DFT results

## Re2Dy2Si2B (No. 12)
r²SCAN results
volume of the conventional unit cell (14 atoms): 242.9 Å³

## VTaO5 (No. 107)
GGA-PBEsol results
volume of the conventional unit cell: 237.7 Å³
number of formula units Z: 2